DFT results

According to r²SCAN, CrB-type zirconium monosilicide has a cell volume V of 141.0 Å³, a number of formula units Z of 4 and a volume per atom of 17.62 Å³.
At the GGA-PBEsol level, intermetallic PrCuAl3 [#107] shows a cell volume (10 atoms) of 185.6 Å³.
At the r²SCAN level, CsFe2(PO4)2 [#82] shows a conventional cell volume (Z = 4) of 1007 Å³.
According to GGA-PBE, TlO4Cl [#216] has a cell volume (24 atoms) of 475.1 Å³.
At the r2SCAN+rVV10 level, LiBa2GeH [#11] shows a conventional cell volume of 257.2 Å³ and a number of atoms in the cell of 10.
At the r²SCAN level, RbNaTa2O6 [P4/mmm] shows a unit cell volume of 126.8 Å³ and a number of atoms in the cell of 10.
According to r2SCAN+rVV10, SnO [Pca21] has a unit cell volume (Z = 4) of 152.1 Å³ and a volume per atom of 19.02 Å³.
At the SevenNet-0 (machine-learned potential) level, Cu4Ba2SrCaBi4 [#12] shows a unit cell volume (24 atoms) of 695.4 Å³.
At the r²SCAN level, intermetallic TiMnSn4 [#180] shows a volume of the unit cell of 392.8 Å³ and a number of atoms in the cell of 18.
According to r²SCAN, intermetallic K2Au [#62] has a volume of the conventional unit cell of 457.2 Å³ and a number of atoms in the cell of 12.
According to GGA-PBEsol, intermetallic Zr3FeRh2 [#123] has a conventional cell volume (6 atoms) of 99.88 Å³.
According to r²SCAN, intermetallic VNi6Al [#123] has a volume of the conventional unit cell (8 atoms) of 86.96 Å³.
At the r²SCAN level, ZrSiO4 [F-43m] shows a volume of the unit cell (Z = 4) of 559.8 Å³.
According to GGA-PBEsol, Zn2CdAl3Bi3Te3 [Cm] has a conventional cell volume (Z = 2) of 741.4 Å³.
At the r²SCAN level, the scandium titanium ruthenium arsenide Sc2Ti2Ru7As6 [#69] shows a volume of the unit cell of 1038 Å³ and a number of atoms in the cell of 68.
At the r²SCAN level, Hf3C2Cl2 [#166] shows a cell volume (hexagonal axes, Z = 3) of 350.5 Å³ and a volume per atom of 16.69 Å³.